First-principles data

formula & space group & functional & result \\
\hline
Rh4 Sb3 Sr2 Zr1 & P-4m2, No. 115 & r2SCAN & magnitude of e²qQ/h at the Zr site 29.8 MHz; highest pure quadrupole resonance frequency of zirconium 8.93 MHz \\
Br2 Cs5 S4 Sb1 & Amm2, No. 38 & r²SCAN+rVV10 & magnitude of e²qQ/h at the Br site 27.4 MHz; highest pure quadrupole resonance frequency of bromine 13.7 MHz \\